Crystal	Space group	experiment	Method	Remark	Result
Fe3Ni7Pd2	C2/m	-	r²SCAN	-	energy above hull 119 meV/atom; cohesive energy 4.58 eV/atom; states at Fermi level 0.87 per eV per atom; unenhanced Sommerfeld coefficient 24.6 mJ/(mol K²); density 9.33 g/cm³
HfFeBC	P4/nmm	-	r²SCAN	-	energy above hull 129 meV/atom; cohesive energy 6.78 eV/atom; states at Fermi level 0.23 per eV per atom; unenhanced Sommerfeld coefficient 2.16 mJ/(mol K²); density 10.11 g/cm³; formation energy with spin-orbit coupling -0.568 eV/atom
Nb4Pd4Pt3	C2/m	-	r²SCAN	-	energy above hull 94 meV/atom; cohesive energy 5.89 eV/atom; states at Fermi level 0.55 per eV per atom; unenhanced Sommerfeld coefficient 14.2 mJ/(mol K²); density 13.17 g/cm³; formation energy with spin-orbit coupling -0.506 eV/atom
Ti2FeRu2Rh3B2	Pbam	-	r²SCAN	-	energy above hull 20 meV/atom; cohesive energy 6.16 eV/atom; states at Fermi level 0.29 per eV per atom; unenhanced Sommerfeld coefficient 6.8 mJ/(mol K²); density 9.11 g/cm³
SrAu5Sn2	Immm	-	r²SCAN	-	energy above hull 35 meV/atom; cohesive energy 3.55 eV/atom; states at Fermi level 0.34 per eV per atom; unenhanced Sommerfeld coefficient 6.40 mJ/(mol K²); density 11.95 g/cm³; formation energy with spin-orbit coupling -0.369 eV/atom
Cr2GeC	R-3m	Cr2GeC (211 MAX phase, P63/mmc): density 6.9 g/cm³; Cr2GeC (Cr2AlC type, P63/mmc): Sommerfeld coefficient 26.12 mJ/(mol K²) (specific heat)	r²SCAN	-	energy above hull 27 meV/atom; cohesive energy 4.63 eV/atom; states at Fermi level 0.59 per eV per atom; unenhanced Sommerfeld coefficient 5.52 mJ/(mol K²); density 6.49 g/cm³
K3Ag2Br7	I4/mmm	-	r2SCAN+rVV10	-	energy above hull 19 meV/atom; cohesive energy 2.78 eV/atom; states at Fermi level 0.17 per eV per atom; unenhanced Sommerfeld coefficient 4.9 mJ/(mol K²); density 3.97 g/cm³
La2Au3Si	Pmm2	-	r²SCAN	-	energy above hull 28 meV/atom; cohesive energy 4.68 eV/atom; states at Fermi level 0.65 per eV per atom; unenhanced Sommerfeld coefficient 9.12 mJ/(mol K²); density 10.38 g/cm³; formation energy with spin-orbit coupling -0.913 eV/atom
Ti4Ru3Al	Pmmm	-	r²SCAN	-	energy above hull 41 meV/atom; cohesive energy 5.85 eV/atom; states at Fermi level 0.40 per eV per atom; unenhanced Sommerfeld coefficient 7.60 mJ/(mol K²); density 7.35 g/cm³
Zr2As2TeS	Imm2	-	r²SCAN	-	energy above hull 90 meV/atom; cohesive energy 4.85 eV/atom; states at Fermi level 0.07 per eV per atom; unenhanced Sommerfeld coefficient 1.08 mJ/(mol K²); density 6.38 g/cm³; formation energy with spin-orbit coupling -1.126 eV/atom
ScZr5P6	C2/m	-	r²SCAN	-	energy above hull 28 meV/atom; cohesive energy 5.96 eV/atom; states at Fermi level 0.41 per eV per atom; unenhanced Sommerfeld coefficient 11.5 mJ/(mol K²); density 5.13 g/cm³
Sr5Pd2Ag2	Cmce	-	r²SCAN	-	energy above hull 45 meV/atom; cohesive energy 2.93 eV/atom; states at Fermi level 0.54 per eV per atom; unenhanced Sommerfeld coefficient 11.43 mJ/(mol K²); density 5.12 g/cm³
WRhIr4	Cmmm	-	r²SCAN	-	energy above hull 26 meV/atom; cohesive energy 7.21 eV/atom; states at Fermi level 0.56 per eV per atom; unenhanced Sommerfeld coefficient 7.98 mJ/(mol K²); density 20.39 g/cm³; formation energy with spin-orbit coupling -0.226 eV/atom
V4Ir5Al	P4/mmm	-	r²SCAN	-	energy above hull 36 meV/atom; cohesive energy 6.45 eV/atom; states at Fermi level 0.62 per eV per atom; unenhanced Sommerfeld coefficient 14.6 mJ/(mol K²); density 14.45 g/cm³; formation energy with spin-orbit coupling -0.648 eV/atom
Ti3Ge	Pmmn	-	r²SCAN	-	energy above hull 66 meV/atom; cohesive energy 4.92 eV/atom; states at Fermi level 0.62 per eV per atom; unenhanced Sommerfeld coefficient 5.80 mJ/(mol K²); density 5.61 g/cm³
Ca4PtGa3	Pmm2	-	r²SCAN	-	energy above hull 27 meV/atom; cohesive energy 3.48 eV/atom; states at Fermi level 0.56 per eV per atom; unenhanced Sommerfeld coefficient 10.48 mJ/(mol K²); density 4.62 g/cm³; formation energy with spin-orbit coupling -0.657 eV/atom
BaPd2Sn5	Immm	-	r²SCAN	-	energy above hull 119 meV/atom; cohesive energy 3.75 eV/atom; states at Fermi level 0.42 per eV per atom; unenhanced Sommerfeld coefficient 7.92 mJ/(mol K²); density 7.52 g/cm³; formation energy with spin-orbit coupling -0.425 eV/atom
DyNiSb2	P4/nmm	-	r²SCAN	4f levels left out	energy above hull 62 meV/atom; states at Fermi level 0.55 per eV per atom; unenhanced Sommerfeld coefficient 5.16 mJ/(mol K²); density 8.75 g/cm³; formation energy with spin-orbit coupling -0.755 eV/atom
RhPdZnGa	P4mm	-	r²SCAN	-	energy above hull 37 meV/atom; cohesive energy 4.10 eV/atom; states at Fermi level 0.30 per eV per atom; unenhanced Sommerfeld coefficient 2.88 mJ/(mol K²); density 10.4 g/cm³
Rb3AgSe4	Immm	-	r2SCAN+rVV10	-	energy above hull 87 meV/atom; cohesive energy 2.88 eV/atom; states at Fermi level 0.39 per eV per atom; unenhanced Sommerfeld coefficient 7.36 mJ/(mol K²); density 4.18 g/cm³
Tl3Mn2CrTe6	C2/m	-	r2SCAN+rVV10	-	energy above hull 2 meV/atom; cohesive energy 3.16 eV/atom; states at Fermi level 0.37 per eV per atom; unenhanced Sommerfeld coefficient 10.6 mJ/(mol K²); density 7.56 g/cm³; formation energy with spin-orbit coupling -0.407 eV/atom
Sc8Te	P-62m	-	r²SCAN	-	energy above hull 12 meV/atom; cohesive energy 4.13 eV/atom; states at Fermi level 0.97 per eV per atom; unenhanced Sommerfeld coefficient 20.61 mJ/(mol K²); density 3.68 g/cm³; formation energy with spin-orbit coupling -0.295 eV/atom
HfNiCuAl	P-3m1	-	r²SCAN	-	energy above hull 7 meV/atom; cohesive energy 5.14 eV/atom; states at Fermi level 0.44 per eV per atom; unenhanced Sommerfeld coefficient 4.16 mJ/(mol K²); density 9.32 g/cm³; formation energy with spin-orbit coupling -0.518 eV/atom
Nb3Mn	Cmcm	-	r²SCAN	-	energy above hull 75 meV/atom; cohesive energy 5.57 eV/atom; states at Fermi level 0.87 per eV per atom; unenhanced Sommerfeld coefficient 8.16 mJ/(mol K²); density 8.25 g/cm³